Computed values

* ScNi2Al5 (space group I4/mmm): r2SCAN meta-GGA σ_abs/V for a small spherical nanoparticle in water at λ = 400–700 nm 13 μm²/μm³, σ_abs/V for a small spherical nanoparticle in water at λ = 700–1350 nm 6.5 μm²/μm³
* CuAu12Al6 (space group R-3): r2SCAN meta-GGA σ_abs/V for a small spherical nanoparticle in water at λ = 400–700 nm 15 μm²/μm³, σ_abs/V for a small spherical nanoparticle in water at λ = 700–1350 nm 2.9 μm²/μm³
* Au1 Mg1 Ti1 Zn1 (space group F-43m, cubic): r2SCAN meta-GGA σ_abs/V for a small spherical nanoparticle in water at λ = 400–700 nm 19 μm²/μm³, σ_abs/V for a small spherical nanoparticle in water at λ = 700–1350 nm 6.2 μm²/μm³
* rock-salt ErP: r2SCAN meta-GGA σ_abs/V for a small spherical nanoparticle in water at λ = 400–700 nm 12 μm²/μm³, σ_abs/V for a small spherical nanoparticle in water at λ = 700–1350 nm 4.3 μm²/μm³
* Cu1 Te1 (space group P-3m1, trigonal): r²SCAN+rVV10 σ_abs/V for a small spherical nanoparticle in water at λ = 400–700 nm 35 μm²/μm³, σ_abs/V for a small spherical nanoparticle in water at λ = 700–1350 nm 9.2 μm²/μm³
* NiPd3As2 (space group Ibam): r2SCAN meta-GGA σ_abs/V for a small spherical nanoparticle in water at λ = 400–700 nm 18 μm²/μm³, σ_abs/V for a small spherical nanoparticle in water at λ = 700–1350 nm 6.9 μm²/μm³
* Ga1 Rh2 Zn6 (space group C2/m, monoclinic): r2SCAN meta-GGA σ_abs/V for a small spherical nanoparticle in water at λ = 400–700 nm 16 μm²/μm³, σ_abs/V for a small spherical nanoparticle in water at λ = 700–1350 nm 6.1 μm²/μm³
* Y2RuAuC (space group P4/mmm): r2SCAN meta-GGA σ_abs/V for a small spherical nanoparticle in water at λ = 400–700 nm 20 μm²/μm³, σ_abs/V for a small spherical nanoparticle in water at λ = 700–1350 nm 7.9 μm²/μm³